First-principles data

formula, symmetry, system, functional, remark, result
CuSn(BO3)2, P-1, -, r2SCAN+U, -, antiferromagnetic ordering temperature 4.2 K; TMF 6.0 K; ΘCW -0.17 K; magnon bandwidth 4.6 meV; fastest spin-wave speed 1.3 km/s; minimum spin-wave velocity 0.61 km/s
Al2Bi2BaO7, "R32, No. 155", -, r2SCAN, -, electron density-of-states effective mass 3.4 m_e; NC (300 K) 1.6e+20 cm^-3; energy offset of the second conduction band from the first 1.11 eV; effective mass (holes) 10 m_e; hole DOS effective mass 8.3 m_e; VB effective density of states at 300 K 6e+20 cm^-3
NpY3Li4Te8, "R-3m, No. 166", -, r2SCAN+rVV10, -, E_form -1.47 eV/atom
(0 1 0)-oriented NiMg2SrF8 surface, "Cmmm, No. 65", terminated by F over F and SrMg2NiF4, r2SCAN+U, -, occupied surface-state energy referenced to the valence band top 0.12 eV; energy of the lowest unoccupied surface state below the CBM 0.89 eV; mean in-plane tensile surface stress 0.3 N/m
Sn2Ti3O10, "Cmm2, No. 35", -, HSE06, -, calculated min. direct gap 3.40 eV
BaC4O4, "I4/mcm, No. 140", -, r2SCAN, -, E_hull 320 meV atom⁻¹; E_coh per atom 6.14 eV/atom; density ρ 3.29 g/cm^3
C28H40O2, "P-1, No. 2", -, r2SCAN+rVV10, -, stiffness matrix element C44 8.6 GPa; stiffness matrix element C55 4.4 GPa; stiffness matrix element C66 11.9 GPa; stiffness matrix element C14 -1.1 GPa; stiffness matrix element C15 -0.7 GPa; stiffness matrix element C16 5.6 GPa
Ni3Pt3Co2, "Cm, No. 8", -, EAM (force field), -, volume 12.4 Å³ per atom
Y4O4S3, Amm2, at 300 K, r2SCAN, -, "median group velocity of heat-carrying phonons along the direction of lowest thermal conductivity 2.4 km/s; median τph (heat carriers, lowest-κ direction) 19 ps"
La2Si2O7, P1, -, r2SCAN, -, "barrier height for polarisation switching, upper bound 152 meV atom⁻¹; polar double-well depth (upper bound) -1.4 meV atom⁻¹; ideal polarisation reversal field (upper limit) 270 MV/cm; E_nonpolar − E_polar -1.4 meV atom⁻¹"
RuO2 on c-BN(110), -, -, r2SCAN with HSE06 band edges, this method failed its lab check, n-SBH 4.00 eV; p-SBH 1.78 eV
Pt9Pd2Nb, "P4/mmm, No. 123", -, r2SCAN, -, interband imaginary permittivity ε″ at 0.5 eV 164; interband imaginary permittivity ε″ at 0.75 eV 98; interband imaginary permittivity ε″ at 1 eV 69; interband imaginary permittivity ε″ at 1.25 eV 51; interband imaginary permittivity ε″ at 1.5 eV 43; interband imaginary permittivity ε″ at 2 eV 27
monoclinic double perovskite NbYSr2O6, -, temp. 300 K, r2SCAN, -, a-axis phonon thermal conductivity κph 2.8 W m-1 K-1; b-axis lattice thermal conductivity 2.7 W m-1 K-1; lattice thermal conductivity along the c axis 2.8 W m-1 K-1
Au4Ag4Ba3, "Immm, No. 71", -, r2SCAN, -, "ħω_p (intraband, unscreened) 3.54 eV; minimum unscreened plasma energy over polarizations 2.73 eV; lowest bulk plasmon energy 7.25 eV; plasmonic figure of merit −ε′/ε″ at 633 nm 0.63; percentage of solar radiation absorbed by an opaque slab 43 %; luminous transmittance of a 10 nm thick film 45 %"
Sr3Ga9Al2, Immm, -, r2SCAN, -, interband imaginary permittivity ε″ at 3 eV 16; interband imaginary permittivity ε″ at 5 eV 4.8
Nb2SrO6, "C2/m, No. 12", temp. 600 K, r2SCAN, -, heat-carrier mean free path (median) 8.9 nm; median phonon group velocity (heat-carrying modes) 2.9 km/s; median phonon lifetime (heat-carrying modes) 3.2 ps
FeMo(BO3)2, R-3, "(10-14) surface, on: cation", r2SCAN+U, -, adsorption energy of CO at a cation site -1.09 eV; adsorption energy of H2O at a cation site -1.56 eV; cation-site adsorption energy of CO relative to that of H2O 0.47 eV
W26S53, "Cm, No. 8", -, r2SCAN+D4, -, monolayer ionization potential 5.91 eV; work function difference ΔΦ between the two faces of a free-standing layer 0.13 eV; calculated band gap increase from bulk to freestanding monolayer 0.46 eV; areal magnetization of an isolated monolayer 0 μB per nm²; energy cost of exfoliation per unit area (ΔE_exf) 16.1 meV/Å^2
ordered Ba0.5Ca0.5As, "P-6m2, No. 187", conduction-band electrons, r2SCAN with spin–orbit coupling, "The undoped crystal's own electrons and holes change the coefficient by 10 μV/K or more up to 10¹⁸ per cm³ at 300 K, up to 10¹⁹ at 600 K and up to 10¹⁹ at 900 K, and the second set's often at heavier doping and lower temperature too. Those values hang on the gap, and on giving electrons and holes the same relaxation time. r2SCAN usually makes a gap too narrow. HSE06 gives these bands a gap of 0.44 eV", maximum S²σ/τ at 600 K for abs(S) ≥ 100 μV/K 13 ×10¹⁰ W/(m K² s); maximum S²σ/τ at 900 K for abs(S) ≥ 100 μV/K 29 ×10¹⁰ W/(m K² s)
Cu8Au4In, Pmm2, -, r2SCAN, -, n(In 5p) per atom summed over filled states 2.4; centre of gravity of the occupied In 5p states with respect to the Fermi energy -3.55 eV
"CdSe (100) [F-43m] grown on ZnSnSb2 (100) [I-42d], lattice match 3", -, -, r2SCAN+rVV10, -, minimum atom–atom separation across the interface 2.61 Å
La3AsS6, Cmc21, -, r2SCAN+rVV10, -, average net Bader charge per La atom 1.94 e; average net Bader charge per As atom 0.90 e; average net Bader charge per S atom -1.12 e
Na3Eu(PO4)2, C2/m, -, r2SCAN shifted to the HSE06 gap, -, "photon energy at which the direct absorption coefficient reaches 1 μm⁻¹ 2.96 eV; calculated absorption onset relative to the band gap 0.10 eV; photon energy at which the direct absorption coefficient reaches 10 μm⁻¹ 3.48 eV; linear absorption coefficient (direct transitions, 589 nm) 0.00 per μm; ideal PCE at 0.5 μm absorber thickness (direct transitions only) 4.8 %"
InAgSc, "P63/mmc, No. 194", -, r2SCAN, -, modulus of rigidity (G) 41.1 GPa; elastic modulus (E) 106 GPa; lateral contraction ratio ν 0.29; density ρ 7.16 g/cm^3; inverse volume compressibility 79.4 GPa; universal elastic anisotropy (AU) 0.27